Computed values

titanium rhodium antimonide Ti$_{5}$RhSb$_{2}$ (space group I4/mcm, #140) / DFT (r2SCAN) / avg. Bader vol. (Ti) 12.4 Å3 / avg. Bader vol. (Rh) 22.3 Å3 / avg. Bader vol. (Sb) 29.4 Å3
Nb$_{2}$NiPd$_{9}$ intermetallic (space group P4/mmm, #123) / DFT (r2SCAN) / avg. Bader vol. (Nb) 12.6 Å3 / avg. Bader vol. (Ni) 12.0 Å3 / avg. Bader vol. (Pd) 15.8 Å3
ZrNb$_{2}$Co$_{9}$ intermetallic (space group R$\bar{3}$m, #166) / DFT (r2SCAN) / avg. Bader vol. (Zr) 13.6 Å3 / avg. Bader vol. (Nb) 14.4 Å3 / avg. Bader vol. (Co) 12.4 Å3
manganese palladium arsenide Mn$_{2}$Pd$_{9}$As (space group P4/mmm, #123) / DFT (r2SCAN) / avg. Bader vol. (Mn) 10.9 Å3 / avg. Bader vol. (Pd) 15.8 Å3 / avg. Bader vol. (As) 15.1 Å3
AgBi2SnS5 (space group Cmc21) / r2SCAN+rVV10 / avg. Bader vol. (Ag) 20.3 Å3 / avg. Bader vol. (Bi) 23.4 Å3 / avg. Bader vol. (Sn) 18.1 Å3 / avg. Bader vol. (S) 25.8 Å3
Mg$_{14}$AgSn intermetallic (space group P4/mmm, #123) / DFT (r2SCAN) / avg. Bader vol. (Mg) 17.0 Å3 / avg. Bader vol. (Ag) 57.6 Å3 / avg. Bader vol. (Sn) 55.4 Å3
Sn3O4 (space group P21/c) / r2SCAN+rVV10 / avg. Bader vol. (Sn) 19.1 Å3 / avg. Bader vol. (O) 13.9 Å3
manganese tin chloride MnSn$_{2}$Cl$_{6}$ (space group P4$_{2}$/mnm, #136) / r2SCAN+U+rVV10 / avg. Bader vol. (Mn) 11.5 Å3 / avg. Bader vol. (Sn) 22.4 Å3 / avg. Bader vol. (Cl) 32.6 Å3
Hf2MnNi9 (space group P4/mmm) / DFT (r2SCAN) / avg. Bader vol. (Hf) 11.9 Å3 / avg. Bader vol. (Mn) 10.3 Å3 / avg. Bader vol. (Ni) 12.4 Å3
Ca$_{2}$Ag$_{5}$Ga$_{5}$ intermetallic (space group Pmmm, #47) / DFT (r2SCAN) / avg. Bader vol. (Ca) 14.7 Å3 / avg. Bader vol. (Ag) 20.8 Å3 / avg. Bader vol. (Ga) 19.6 Å3
LaSbS$_{2}$Br$_{2}$ (space group P2$_{1}$/c, #14) / r2SCAN+rVV10 / avg. Bader vol. (La) 20.7 Å3 / avg. Bader vol. (Sb) 25.8 Å3 / avg. Bader vol. (S) 26.1 Å3 / avg. Bader vol. (Br) 34.8 Å3
Zr$_{2}$AuAl intermetallic (space group Pmmm, #47) / DFT (r2SCAN) / avg. Bader vol. (Zr) 16.1 Å3 / avg. Bader vol. (Au) 26.6 Å3 / avg. Bader vol. (Al) 18.4 Å3
potassium holmium double tungstate (KHoW$_{2}$O$_{8}$) (space group C2/c, #15) / DFT (r2SCAN) / avg. Bader vol. (K) 18.2 Å3 / avg. Bader vol. (Ho) 12.7 Å3 / avg. Bader vol. (W) 9.1 Å3 / avg. Bader vol. (O) 13.4 Å3
Fe$_{2}$PdPt$_{4}$Cu intermetallic (space group P4mm, #99) / DFT (r2SCAN) / avg. Bader vol. (Fe) 9.9 Å3 / avg. Bader vol. (Pd) 14.3 Å3 / avg. Bader vol. (Pt) 17.2 Å3 / avg. Bader vol. (Cu) 10.2 Å3
cesium iodide CsI$_{4}$ (space group P2$_{1}$/c, #14) / r2SCAN+rVV10 / avg. Bader vol. (Cs) 39.1 Å3 / avg. Bader vol. (I) 47.1 Å3
strontium americium osmium oxide Sr$_{2}$AmOsO$_{6}$ (space group P2$_{1}$/c, #14) / DFT (r2SCAN) / avg. Bader vol. (Sr) 16.6 Å3 / avg. Bader vol. (Am) 16.5 Å3 / avg. Bader vol. (Os) 11.0 Å3 / avg. Bader vol. (O) 13.6 Å3
Rh$_{5}$Cu intermetallic (space group P4/mmm, #123) / DFT (r2SCAN) / avg. Bader vol. (Rh) 13.9 Å3 / avg. Bader vol. (Cu) 10.8 Å3
francium cobalt sulfide FrCoS$_{2}$ (space group Immm, #71) / r2SCAN+rVV10 / avg. Bader vol. (Fr) 41.0 Å3 / avg. Bader vol. (Co) 11.5 Å3 / avg. Bader vol. (S) 31.1 Å3
TaV5 (space group P63/mmc) / DFT (r2SCAN) / avg. Bader vol. (Ta) 18.3 Å3 / avg. Bader vol. (V) 13.5 Å3
CaHgGa2Cl8 (space group R-3) / r2SCAN+rVV10 / avg. Bader vol. (Ca) 13.4 Å3 / avg. Bader vol. (Hg) 39.2 Å3 / avg. Bader vol. (Ga) 11.0 Å3 / avg. Bader vol. (Cl) 31.3 Å3